formula & space group & system & theory & remark & result & observed \\
\hline
B2AsSb & P-4m2, No. 115 & (100)-plane biaxial strain: +3% & rev-vdW-DF2 & - & theoretical VBM–CBM gap 0.60 eV & - \\
BaFeON & P21, No. 4 & - & r²SCAN & - & largest site-resolved magnetic moment 3.17 Bohr magnetons; saturation magnetisation μ_0M_s 0.00 T; energy by which FM order is favored over the best competing order -674 meV per magnetic atom & - \\
Ge2SSe & Pmc21, No. 26 & 2D form, 1-layer-thick film & rev-vdW-DF2 & - & cleavage energy 0.49 J/m2 & - \\
ilmenite-type sodium bismuthate(V) & - & - & r²SCAN & - & optical dielectric constant 4.01; minimum optical vibrational frequency 99 cm⁻¹; maximum phonon frequency ω_max at Γ (with NAC) 581 cm⁻¹; in-phase vibration frequency of Na and its periodic replicas 191 cm⁻¹ & - \\
CaAl2Se4 & Cccm & - & r2SCAN+rVV10 & - & density ρ 3.90 g cm⁻³; energy relative to competing phases 6 meV/atom; E_coh 4.32 eV/atom & - \\
U3Fe2Si7 & Cmmm, No. 65 & - & GGA-PBE & - & largest site-resolved magnetic moment 1.71 Bohr magnetons; saturation magnetisation μ_0M_s 0.00 T; absolute DOS spin polarization at EF 0.0 %; energy by which FM order is favored over the best competing order -8 meV per magnetic atom & - \\
K4ZnAsP & R3m, No. 160 & - & GGA-PBE & doubtful & direction-averaged hole mass mh (harmonic mean) 2.268 m_e & - \\
rock-salt SrO & Fm-3m & at 12 GPa & GW (G₀W₀@PBE) & - & theoretical minimum vertical band gap 4.840 eV & SrO (NaCl type, Fm-3m) at ambient pressure: smallest direct gap = 5.79 eV (single crystal, 2 K, direct gap at X point) \\
Li4CeSn2 & R-3m, No. 166 & - & r2SCAN+rVV10 & - & heat of formation -0.52 eV/atom & - \\
K2CoPdF6 & P4/mmm, No. 123 & - & r2SCAN linear response, Monte Carlo & - & Néel point calculated by the linear-response method 555 K & - \\
Li2B & Cmcm, No. 63 & - & r²SCAN & - & total solar absorptance of a smooth, flat surface 45 %; plasmonic quality factor −ε1/ε2 at 250 nm 0.26; reflectance R at λ = 250 nm 44 %; visible light transmittance of a film 10 nm thick 52 %; reflectivity difference ΔR between polarisations at λ = 250 nm 55 points; ratio of the two largest principal plasma energies (smaller/larger) 0.56 & - \\
BaCu2S2 & I4/mmm, No. 139 & - & r²SCAN & - & heat of formation -1.12 eV/atom & - \\